Computed values

Q: What does PET-OMat-S (machine-learned potential) give for RuTeSe in P2$_1$3?
A: The unit cell volume is 242.5 Å³, the number of formula units Z is 4 and the volume per atom is 20.21 Å³.

Q: What does HSEsol give for RhGa$_3$Hg$_8$Cu$_4$S$_{16}$ in C2?
A: The volume of the conventional unit cell (64 atoms) is 1362 Å³.

Q: What does r2SCAN+U+rVV10 give for Fe$_3$S$_2$Cl$_5$ in Imm2?
A: The unit cell volume (Z = 2) is 456.8 Å³.

Q: What does non-SCC DFTB (tight binding) give for rocksalt silicon carbide in Fm$\bar{3}$m?
A: The unit cell volume (8 atoms) is 91.10 Å³.

Task: estimate the DFT-r2SCAN result for RbCuTeS3 in P21/m.
Answer: unit cell volume 356.3 Å³ and number of atoms in the cell 12

Task: estimate the r2SCAN+rVV10 result for Th$_4$RhTe$_2$Se in P2/m.
Answer: unit cell volume (Z = 1) 231.8 Å³

Task: estimate the optB86b-vdW result for V$_4$Ba$_2$Te$_3$O$_{18}$ in C2/c.
Answer: unit cell volume (108 atoms) 1612 Å³

Q: What does r2SCAN+rVV10 give for NiAs-type nickel bismuthide in P6$_3$/mmc?
A: The unit cell volume (Z = 2) is 75.76 Å³.